| Compound | Theory | Remark | n-type Schottky barrier [eV] | p-type Schottky barrier [eV] |
|---|---|---|---|---|
| rhombohedral Zr3O(10-11)/cubic NaCl(100) Schottky contact | r²SCAN+rVV10 with HSE06 band edges | this method failed a lab check: a barrier's change between two metals on one substrate | 1.13 | 5.55 |